Calculated properties

r2SCAN+SOC gives monoclinic Hg1 Se2 Zn1 [No. 8] (remark: The undoped crystal's own electrons and holes change the coefficient by 10 μV/K or more up to 10¹⁸ per cm³ at 600 K and up to 10¹⁹ at 900 K, and the second set's often at heavier doping and lower temperature too. Those values, of which some even have their sign reversed, hang on the gap, and on giving electrons and holes the same relaxation time. r2SCAN usually makes a gap too narrow. HSE06 gives these bands a gap of 0.84 eV) an intrinsic Seebeck coefficient at 300 K with DOS scattering of -536 uV/K, an intrinsic Seebeck coefficient at 600 K with DOS scattering of -253 uV/K and an intrinsic Seebeck coefficient at 900 K with DOS scattering of -163 uV/K. HSE06+SOC predicts that hexagonal Te1 Zn1 [No. 181] has an intrinsic Seebeck coefficient at 900 K with DOS scattering of -505 uV/K.